compound  functional  remark  Ec − EF at the interface [eV]  EF − Ev at the interface [eV]
I4/mcm Ta5Si3(110) on P41212 TeO2(110)  r2SCAN+rVV10 with HSE06 band edges  this method failed a lab check: a barrier's change between two metals on one substrate  2.12  2.01
P63/mmc PtSb(10-10) on I-4 Hg2GeSe4(210)  r2SCAN+rVV10 with HSE06 band edges  this method failed a lab check: a barrier's change between two metals on one substrate  0.29  0.83
tetragonal Nb4O5(100)/cubic LaAlO3(110) stack  r2SCAN+rVV10 with HSE06 band edges  this method failed a lab check: a barrier's change between two metals on one substrate  1.18  3.68
orthorhombic Y3Ge4(001)/tetragonal InGaSb2(100) [zincblende (110)] stack  r2SCAN+rVV10 with HSE06 band edges  this method failed a lab check: a barrier's change between two metals on one substrate  0.186  -0.0738